First-principles data

DFT (r2SCAN) predicts that monoclinic barium platinum silicide (Ba2PtSi) [P21/m, No. 11] (remark: elastically unstable) has an elastic constant C46 of 0.8 GPa.

DFT (r2SCAN) predicts that tetragonal intermetallic Ba2Pd4CuGa3 [P-4m2, No. 115] has an elastic constant C11 of 106 GPa, an elastic constant C12 of 51.8 GPa, an elastic constant C13 of 70.7 GPa, an elastic constant C33 of 100 GPa, an elastic constant C44 of 24.9 GPa and an elastic constant C66 of 9.7 GPa.

DFT (r2SCAN) gives monoclinic Ag2GeS3 [P21/c, No. 14] an elastic constant C46 of 2.1 GPa.

r2SCAN+U gives monoclinic BaCoTeO6 [C2, No. 5] an elastic constant C11 of 217 GPa, an elastic constant C12 of 91.9 GPa, an elastic constant C13 of 57.5 GPa, an elastic constant C22 of 211 GPa, an elastic constant C23 of 56.3 GPa and an elastic constant C33 of 133 GPa.

r2SCAN+rVV10 gives C16H10Br12 [P-1] an elastic constant C44 of 6.3 GPa, an elastic constant C55 of 7.8 GPa, an elastic constant C66 of 6.3 GPa, an elastic constant C14 of 0.1 GPa, an elastic constant C15 of 1.3 GPa and an elastic constant C16 of 0.5 GPa.

DFT (r2SCAN) gives tetragonal intermetallic La2Pd3Zn4In [P-4m2, No. 115] an elastic constant C11 of 104 GPa, an elastic constant C12 of 78.0 GPa, an elastic constant C13 of 85.5 GPa, an elastic constant C33 of 115 GPa, an elastic constant C44 of 30.2 GPa and an elastic constant C66 of 11.9 GPa.

DFT (r2SCAN) gives monoclinic Zr3PSe3 [P21/m, No. 11] an elastic constant C46 of 4.5 GPa.

r2SCAN+rVV10 gives monoclinic strontium silver bismuth sulfide (Sr2AgBiS4) [P2/m, No. 10] an elastic constant C46 of 7.0 GPa.

DFT (r2SCAN) gives orthorhombic intermetallic CaGaAl2 [Pnma, No. 62] an elastic constant C44 of 25.5 GPa, an elastic constant C55 of 45.3 GPa and an elastic constant C66 of 43.2 GPa.

DFT (r2SCAN) predicts that monoclinic intermetallic RhPd3Sn4 [Pm, No. 6] has an elastic constant C11 of 169 GPa, an elastic constant C12 of 124 GPa, an elastic constant C13 of 94.8 GPa, an elastic constant C22 of 143 GPa, an elastic constant C23 of 99.7 GPa and an elastic constant C33 of 138 GPa.

DFT (r2SCAN) predicts that hexagonal intermetallic Zr3Ni2PdAl3 [P-62m, No. 189] has an elastic constant C11 of 231 GPa, an elastic constant C12 of 79.3 GPa, an elastic constant C13 of 133 GPa, an elastic constant C33 of 167 GPa and an elastic constant C44 of 95.8 GPa.

DFT (r2SCAN) predicts that Bi3W2SbO12 [P1] has an elastic constant C24 of -5.4 GPa, an elastic constant C25 of 1.8 GPa, an elastic constant C26 of -1.8 GPa, an elastic constant C34 of 10.6 GPa, an elastic constant C35 of 4.3 GPa and an elastic constant C36 of 1.5 GPa.

DFT (r2SCAN) gives monoclinic intermetallic Ba7Sr4Ca [C2/m, No. 12] an elastic constant C44 of 5.1 GPa, an elastic constant C55 of 7.0 GPa, an elastic constant C66 of 7.3 GPa, an elastic constant C15 of -3.2 GPa, an elastic constant C25 of 4.0 GPa and an elastic constant C35 of -0.2 GPa.

DFT (r2SCAN) gives tetragonal intermetallic Hf4CuAg [P4/mmm, No. 123] an elastic constant C11 of 206 GPa, an elastic constant C12 of 68.0 GPa, an elastic constant C13 of 97.5 GPa, an elastic constant C33 of 163 GPa, an elastic constant C44 of 73.7 GPa and an elastic constant C66 of 47.7 GPa.

DFT (r2SCAN) predicts that orthorhombic ordered Cd0.2Zn0.8Se0.8S0.2 [Imm2, No. 44] has an elastic constant C44 of 37.7 GPa, an elastic constant C55 of 36.9 GPa and an elastic constant C66 of 16.3 GPa.

r2SCAN+rVV10 gives Sr(H2PO2)2 [C2/c] an elastic constant C46 of -3.7 GPa.